Computed values

When LiMnSb (space group P4/nmm) is calculated with r2SCAN+rVV10, the volume is 22.2 Å³/atom.
We ran r2SCAN+D3(BJ)-ATM on LaLuGa2O6 (space group R32) (remark: doubtful: the cell and its end members may not have kept one structure) and found that its energy of mixing from LaGaO3 and LuGaO3 in the R-3c structure is 20.44 meV/atom.
When ScZr5Zn4 (space group P4/mmm) is calculated with DFT (r2SCAN), the interband ε2 (0.5 eV) is 65, the interband ε2 (0.75 eV) is 45, the interband ε2 (1 eV) is 36, the interband ε2 (1.25 eV) is 25, the interband ε2 (1.5 eV) is 23 and the interband ε2 (2 eV) is 25.
We ran DFT (r2SCAN) on Au8Zn2Ga (space group C2/m) and found that its field gradient Vzz (Zn) is 3.29 ×10²¹ V/m², its field gradient's asymmetry (Zn) is 0.12, its quadrupole coupling size (Zn) is 9.70 MHz, its highest NQR line (Zn) is 2.90 MHz, its field gradient Vzz (Ga) is 7.86 ×10²¹ V/m² and its field gradient's asymmetry (Ga) is 0.95.